LuWO4Cl in P-1, at T = 600 K by DFT (r2SCAN) -> κ_L 1.5 W/(m K), monoisotopic lattice thermal conductivity 1.5 W/(m K), lattice thermal conductivity at a grain size of 100 nm 1.3 W/(m K), lattice component of thermal diffusivity 0.65 mm²/s, ρc_v 2.27 MJ/(m³ K), heat-capacity-weighted anharmonic phonon linewidth as a percentage of frequency 5.9
SrFe2OS2 in Pmmn, at T = 300 K by DFT (r2SCAN) -> κ_L 4.4 W/(m K), monoisotopic lattice thermal conductivity 4.4 W/(m K), lattice thermal conductivity at a grain size of 100 nm 2.9 W/(m K), lattice component of thermal diffusivity 2.2 mm²/s, ρc_v 1.96 MJ/(m³ K), heat-capacity-weighted anharmonic phonon linewidth as a percentage of frequency 2.0
Sr2Cu3O4Br2 in I4/mmm, at T = 600 K by DFT (r2SCAN) -> κ_ph ∥ a 2.4 W/(m K), κ_lat (b axis) 2.4 W/(m K), lattice thermal conductivity along the c axis 0.71 W/(m K)
K3Cu2O4 in Cmcm, at 600 K by DFT (r2SCAN) -> κ_L 1.4 W/(m K), monoisotopic lattice thermal conductivity 1.4 W/(m K), lattice thermal conductivity at a grain size of 100 nm 1.3 W/(m K), lattice component of thermal diffusivity 0.58 mm²/s, ρc_v 2.40 MJ/(m³ K), heat-capacity-weighted anharmonic phonon linewidth as a percentage of frequency 6.9
Sr2CoTaO6 in Fm-3m, at T = 300 K by r2SCAN+U -> κ_L 7.9 W/(m K), monoisotopic lattice thermal conductivity 8.0 W/(m K), lattice thermal conductivity at a grain size of 100 nm 6.6 W/(m K), lattice component of thermal diffusivity 2.9 mm²/s, ρc_v 2.75 MJ/(m³ K), heat-capacity-weighted anharmonic phonon linewidth as a percentage of frequency 1.9
In2GeS4 in Pnma, at T = 600 K by DFT (r2SCAN) -> κ_ph ∥ a 0.64 W/(m K), κ_lat (b axis) 1.9 W/(m K), lattice thermal conductivity along the c axis 1.0 W/(m K)
Sc3Te2S2 in C2/m, at T = 600 K by DFT (r2SCAN) (remark: metallic, and in good metals electrons carry most of the heat; the lattice part leaves out scattering by electrons, so may be too high) -> κ_ph ∥ a 2.6 W/(m K), κ_lat (b axis) 3.4 W/(m K), lattice thermal conductivity along the c axis 2.5 W/(m K)
Ca3UO6 in R-3, at T = 600 K by DFT (r2SCAN) -> κ_L 3.2 W/(m K), monoisotopic lattice thermal conductivity 3.2 W/(m K), lattice thermal conductivity at a grain size of 100 nm 2.6 W/(m K), lattice component of thermal diffusivity 1.3 mm²/s, ρc_v 2.57 MJ/(m³ K), heat-capacity-weighted anharmonic phonon linewidth as a percentage of frequency 3.8
ordered Mg0.5Cd0.5Se in I-42d, at T = 300 K by r2SCAN+rVV10 -> κ_ph ∥ a 5.2 W/(m K), κ_lat (b axis) 5.2 W/(m K), lattice thermal conductivity along the c axis 5.2 W/(m K)
SrZnOS in Cmc2_1, at T = 300 K by DFT (r2SCAN) -> κ_L 5.3 W/(m K), monoisotopic lattice thermal conductivity 5.3 W/(m K), lattice thermal conductivity at a grain size of 100 nm 3.6 W/(m K), lattice component of thermal diffusivity 2.8 mm²/s, ρc_v 1.88 MJ/(m³ K), heat-capacity-weighted anharmonic phonon linewidth as a percentage of frequency 1.8
MnHfSnO6 in P4_2nm, at T = 600 K by r2SCAN+U -> κ_L 6.8 W/(m K), monoisotopic lattice thermal conductivity 6.8 W/(m K), lattice thermal conductivity at a grain size of 100 nm 4.8 W/(m K), lattice component of thermal diffusivity 2.0 mm²/s, ρc_v 3.37 MJ/(m³ K), heat-capacity-weighted anharmonic phonon linewidth as a percentage of frequency 2.6
Sn(IO3)4 in P-1, at 300 K by r2SCAN+rVV10 -> κ_ph ∥ a 2.0 W/(m K), κ_lat (b axis) 1.6 W/(m K), lattice thermal conductivity along the c axis 1.9 W/(m K)
Cr2P4O13 in P2_1/c, at T = 600 K by r2SCAN+U -> κ_ph ∥ a 1.7 W/(m K), κ_lat (b axis) 2.0 W/(m K), lattice thermal conductivity along the c axis 1.8 W/(m K)
Ba3Se2S in C2/c, at T = 300 K by r2SCAN+rVV10 -> κ_ph ∥ a 5.0 W/(m K), κ_lat (b axis) 4.5 W/(m K), lattice thermal conductivity along the c axis 5.1 W/(m K)
CoGa2S4 in I-42m, at T = 600 K by DFT (r2SCAN) -> κ_L 8.1 W/(m K), monoisotopic lattice thermal conductivity 8.2 W/(m K), lattice thermal conductivity at a grain size of 100 nm 4.7 W/(m K), lattice component of thermal diffusivity 4.2 mm²/s, ρc_v 1.95 MJ/(m³ K), heat-capacity-weighted anharmonic phonon linewidth as a percentage of frequency 1.5
LiNbO3-type ZnSnO3, at T = 300 K by DFT (r2SCAN) -> κ_L 8.0 W/(m K), monoisotopic lattice thermal conductivity 8.1 W/(m K), lattice thermal conductivity at a grain size of 100 nm 4.8 W/(m K), lattice component of thermal diffusivity 2.8 mm²/s, ρc_v 2.87 MJ/(m³ K), heat-capacity-weighted anharmonic phonon linewidth as a percentage of frequency 2.3
Co(VO)2(PO4)2·4H2O in P-1, at T = 300 K by r2SCAN+U -> lattice thermal conductivity along the c axis 3.3 W/(m K)
LiNbO2 in R3m, at T = 600 K by DFT (r2SCAN) -> κ_L 8.5 W/(m K), monoisotopic lattice thermal conductivity 8.5 W/(m K), lattice thermal conductivity at a grain size of 100 nm 7.1 W/(m K), lattice component of thermal diffusivity 2.1 mm²/s, ρc_v 3.98 MJ/(m³ K), heat-capacity-weighted anharmonic phonon linewidth as a percentage of frequency 5.7
alpha-RuP4, at T = 300 K by DFT (r2SCAN) -> κ_L 21 W/(m K), monoisotopic lattice thermal conductivity 22 W/(m K), lattice thermal conductivity at a grain size of 100 nm 11 W/(m K), lattice component of thermal diffusivity 9.8 mm²/s, ρc_v 2.16 MJ/(m³ K), heat-capacity-weighted anharmonic phonon linewidth as a percentage of frequency 0.45
Zn2GeSiN4 in I-42m, at T = 300 K by DFT (r2SCAN) -> κ_ph ∥ a 61 W/(m K), κ_lat (b axis) 61 W/(m K), lattice thermal conductivity along the c axis 58 W/(m K)
In7Te10 in R32, at T = 600 K by r2SCAN+rVV10 -> κ_L 0.31 W/(m K), monoisotopic lattice thermal conductivity 0.31 W/(m K), lattice thermal conductivity at a grain size of 100 nm 0.25 W/(m K), lattice component of thermal diffusivity 0.27 mm²/s, ρc_v 1.13 MJ/(m³ K), heat-capacity-weighted anharmonic phonon linewidth as a percentage of frequency 6.6
Sr2ScSbO6 in P21/c, at 300 K by DFT (r2SCAN) -> κ_L 3.5 W/(m K), monoisotopic lattice thermal conductivity 3.5 W/(m K), lattice thermal conductivity at a grain size of 100 nm 2.7 W/(m K), lattice component of thermal diffusivity 1.4 mm²/s, ρc_v 2.53 MJ/(m³ K), heat-capacity-weighted anharmonic phonon linewidth as a percentage of frequency 2.5
P2Se in P2_1/m, at T = 300 K by r2SCAN+rVV10 -> κ_L 9.3 W/(m K), monoisotopic lattice thermal conductivity 9.7 W/(m K), lattice thermal conductivity at a grain size of 100 nm 6.0 W/(m K), lattice component of thermal diffusivity 5.4 mm²/s, ρc_v 1.72 MJ/(m³ K), heat-capacity-weighted anharmonic phonon linewidth as a percentage of frequency 0.82
RbAuBr4 in P21/c, at 300 K by r2SCAN+rVV10 -> κ_ph ∥ a 0.26 W/(m K), κ_lat (b axis) 0.31 W/(m K), lattice thermal conductivity along the c axis 0.31 W/(m K)
CrGeS3 in P2_1/m, at T = 600 K by r2SCAN+rVV10 -> κ_L 3.8 W/(m K), monoisotopic lattice thermal conductivity 3.8 W/(m K), lattice thermal conductivity at a grain size of 100 nm 3.0 W/(m K), lattice component of thermal diffusivity 1.7 mm²/s, ρc_v 2.15 MJ/(m³ K), heat-capacity-weighted anharmonic phonon linewidth as a percentage of frequency 2.1
CaCoN in P42/mmc, at 600 K by DFT (r2SCAN) -> κ_ph ∥ a 14 W/(m K), κ_lat (b axis) 14 W/(m K), lattice thermal conductivity along the c axis 3.5 W/(m K)
orthorhombic perovskite LaCrO3, at T = 600 K by r2SCAN+U -> κ_L 3.2 W/(m K), monoisotopic lattice thermal conductivity 3.2 W/(m K), lattice thermal conductivity at a grain size of 100 nm 2.5 W/(m K), lattice component of thermal diffusivity 0.98 mm²/s, ρc_v 3.28 MJ/(m³ K), heat-capacity-weighted anharmonic phonon linewidth as a percentage of frequency 4.2
LiBa2ReN4 in P2_1/m, at T = 600 K by DFT (r2SCAN) -> κ_ph ∥ a 1.3 W/(m K), κ_lat (b axis) 2.2 W/(m K), lattice thermal conductivity along the c axis 1.2 W/(m K)
Zn3CoAl8O16 in P-4m2, at T = 600 K by r2SCAN+U -> κ_L 12 W/(m K), monoisotopic lattice thermal conductivity 12 W/(m K), lattice thermal conductivity at a grain size of 100 nm 8.5 W/(m K), lattice component of thermal diffusivity 3.1 mm²/s, ρc_v 3.93 MJ/(m³ K), heat-capacity-weighted anharmonic phonon linewidth as a percentage of frequency 2.0
Pb2PdCl6 in P2_1/c, at T = 300 K by r2SCAN+rVV10 -> κ_L 0.63 W/(m K), monoisotopic lattice thermal conductivity 0.63 W/(m K), lattice thermal conductivity at a grain size of 100 nm 0.54 W/(m K), lattice component of thermal diffusivity 0.40 mm²/s, ρc_v 1.57 MJ/(m³ K), heat-capacity-weighted anharmonic phonon linewidth as a percentage of frequency 6.4
Y-211 (BaY2CuO5), at T = 600 K by DFT (r2SCAN) -> κ_L 2.3 W/(m K), monoisotopic lattice thermal conductivity 2.3 W/(m K), lattice thermal conductivity at a grain size of 100 nm 1.9 W/(m K), lattice component of thermal diffusivity 0.78 mm²/s, ρc_v 2.88 MJ/(m³ K), heat-capacity-weighted anharmonic phonon linewidth as a percentage of frequency 5.0